Calculated properties

Al1 Ga2 In1 O6 in Cm
functional: MACE-MPA-0 (machine-learned potential)
cell volume V (20 atoms): 233.6 Å³

Ge2 Lu4 O12 Sn1 in Cm
functional: HSE06
cell volume V (Z = 2): 449.2 Å³

Ga2 La1 Mg1 Ni2 in P-3m1
functional: PBEsol
cell volume V: 105.4 Å³
number of atoms in the cell: 6

monoclinic InSe in C2/m
functional: PET-OMat-S+D3(BJ) (machine-learned potential)
cell volume V: 201.9 Å³
number of atoms in the cell: 8

As2 Ba4 Br1 H1 in R-3m
functional: rSCAN
cell volume V (hexagonal axes, Z = 3): 850.0 Å³
volume per atom: 35.42 Å³

Al1 Co2 Ge2 in P-3m1
functional: r²SCAN
cell volume V (Z = 1): 66.10 Å³

NaPtPS4 in I4/mcm
functional: r²SCAN
cell volume V: 666.5 Å³
number of formula units Z: 4
volume per atom: 23.80 Å³

La1 Lu1 Te3 in Pnma
functional: r2SCAN+rVV10
cell volume V (20 atoms): 662.6 Å³